Simulation summary

| Compound | Symmetry | Functional | Result |
|---|---|---|---|
| PbMgSe2 | #26 | r2SCAN | volume of the unit cell 252.6 Å³; number of formula units Z 2 |
| lithium manganese(III) oxide (LiMnO2) | #13 | HSE06 | volume of the unit cell 73.29 Å³; number of formula units Z 2 |
| Ti3Co4Al | #123 | MACE-MPA-0 (machine-learned potential) | volume of the unit cell 102.2 Å³; number of atoms in the cell 8; volume per atom 12.77 Å³ |
| Eu2Ru3Ga5 | #72 | PBE+U | volume of the unit cell (Z = 4) 769.6 Å³; volume per atom 19.24 Å³ |